DFT results

SnIn2Se4 (C2/m) by r2SCAN+rVV10 → field gradient Vzz (In) -4.12 ×10²¹ V/m², field gradient's asymmetry (In) 0.52, quadrupole coupling size (In) 76.9 MHz, highest NQR line (In) 12.5 MHz, field gradient Vzz (Sn) 3.19 ×10²¹ V/m², field gradient's asymmetry (Sn) 0.48
ZnCo2CaGe2 (P-3m1) by r²SCAN → nearest neighbours (Co–Ge) 2.39 Å, nearest neighbours (Co–Zn) 2.49 Å, nearest neighbours (Ca–Ge) 3.04 Å